HSE06 hybrid DFT gives trigonal InB2P2Sb in P3m1, trigonal a lowest ω_opt(Γ) (< 0 if imaginary) of 65.38 cm⁻¹.
EAM (force field) gives CoPt4 in I4/mmm a lowest ω_opt(Γ) (< 0 if imaginary) of 66.36 cm⁻¹.
PET-OMat-S (machine-learned potential) predicts that tetragonal Ag2CdI4 in I-42m, tetragonal has a lowest ω_opt(Γ) (< 0 if imaginary) of 28.52 cm⁻¹.
PET-MAD-S 1.6 (machine-learned potential) predicts that cubic Cu7In in Fm-3m, cubic has a lowest ω_opt(Γ) (< 0 if imaginary) of 90.58 cm⁻¹.